| compound | symmetry | method | result |
|---|---|---|---|
| Sc4PAsBiSb | P2/m | r2SCAN+SOC | unit cell volume (Z = 1) 181.4 Å³ |
| BN | Fmm2 | DFT (LDA) | unit cell volume (Z = 4) 69.86 Å³; volume per atom 8.733 Å³ |
| BiSb3Te6 | R3m | PBE+D3 | cell volume (hexagonal axes, 30 atoms) 1005 Å³ |
| Zr3S5Se | Cm | rVV10 | unit cell volume 425.3 Å³; number of atoms in the cell 18; volume per atom 23.63 Å³ |